{"formula": "Zn2Ni3O8", "sg": "C2/m", "xc": "HSE", "theoretical direct band gap [eV]": 2.34, "theoretical Eg^SOC [eV]": 2.33}
{"formula": "hexagonal Ti2Mn3Si", "sg": "P6_3/mmc", "case": "double counting: fixed, bands: r2scan, kelvin: 600", "xc": "r²SCAN+DMFT at 600 K with a fixed double counting", "magnetic-ion PDOS normalized to the total DOS at the poorer DMFT gap edge (0 when the gap is absent or determined by a wide band) [%]": 0.00}
{"formula": "orthorhombic Y2Al2Sn", "sg": "Cmmm", "xc": "r²SCAN", "remark": "metallic, and in good metals electrons carry most of the heat", "ratio of bulk modulus to shear modulus": 1.48, "longitudinal elastic wave velocity (vl) [km/s]": 5.04, "transverse sound velocity [km/s]": 3.01, "mean sound speed [km/s]": 3.33, "Debye temperature TD [K]": 348, "minimum lattice thermal conductivity [W/m·K]": 0.76}
{"formula": "orthorhombic BaCoO2Br", "sg": "Cmcm", "xc": "r²SCAN+U", "EFG tensor eigenvalue Vzz for Ba [×10²¹ V/m²]": -1.72, "electric field gradient asymmetry η at the barium nucleus": 0.73, "absolute value of eQV_zz/h at the barium nucleus [MHz]": 9.81, "position of the highest-frequency peak in the barium NQR spectrum [MHz]": 5.32, "EFG tensor eigenvalue Vzz for Co [×10²¹ V/m²]": 14.5, "electric field gradient asymmetry η at the cobalt nucleus": 0.15}
{"formula": "K2C2O4·H2O", "sg": "C2/c", "case": "holes", "xc": "HSE06 with spin–orbit coupling", "remark": "The holes are so heavy that they may hop rather than move in bands, which the calculation assumes", "maximum power factor per unit relaxation time (PF/τ) at 600 K [×10¹⁰ W/(m K² s)]": 5.0, "maximum power factor per unit relaxation time (PF/τ) at 900 K [×10¹⁰ W/(m K² s)]": 4.9}
{"formula": "tetragonal Al2SSe2", "sg": "I4_1md", "case": "-1.2% uniaxial strain along [110]", "xc": "MGGAC", "direction-averaged hole mass mh (harmonic mean) [m_e]": 0.631}
{"formula": "hexagonal LuGaO3", "sg": "P6_3cm", "xc": "r²SCAN", "effective hole mass parallel to the ab plane [m_e]": 7.5, "c-axis hole effective mass [m_e]": 4.0}
{"formula": "TiNbWZn", "sg": "P4mm", "xc": "r²SCAN", "ratio of absorption cross-section to particle volume for a small sphere suspended in water at wavelengths of 400 to 700 nm [μm²/μm³]": 11, "ratio of absorption cross-section to particle volume for a small sphere suspended in water at wavelengths of 700 to 1350 nm [μm²/μm³]": 4.0}
{"formula": "monoclinic Cd6Te3S2Se", "sg": "Cm", "xc": "SevenNet-0 (machine-learned potential)", "Hill shear modulus [GPa]": 10.21, "VRH Young's modulus [GPa]": 28.08, "largest normal-mode wavenumber at the simulation cell's Brillouin-zone center [1/cm]": 220.8, "mixing energy relative to Cd6S5Se and Cd6Te5Se in the P31m structure [meV/atom]": 13.51, "VRH Poisson's ratio": 0.375, "longitudinal wave speed cL in a polycrystal [km/s]": 3.122}
{"formula": "orthorhombic Ca3AsN", "case": "hole transport", "xc": "r²SCAN with spin–orbit coupling", "maximum power factor per unit relaxation time (PF/τ) at 300 K [×10¹⁰ W/(m K² s)]": 6.2, "maximum power factor per unit relaxation time (PF/τ) at 600 K [×10¹⁰ W/(m K² s)]": 20, "maximum power factor per unit relaxation time (PF/τ) at 900 K [×10¹⁰ W/(m K² s)]": 34}
{"formula": "Mg2NiO3", "sg": "P-3m1", "xc": "r²SCAN+U", "net spin moment [μ_B/atom]": 0.33}
{"formula": "monoclinic Mn2Pd8Sb", "sg": "C2/m", "xc": "r²SCAN", "mean atoms-in-molecules (AIM) basin volume for Mn [Å^3]": 11.1, "mean atoms-in-molecules (AIM) basin volume for Pd [Å^3]": 16.3, "mean atoms-in-molecules (AIM) basin volume for Sb [Å^3]": 16.9}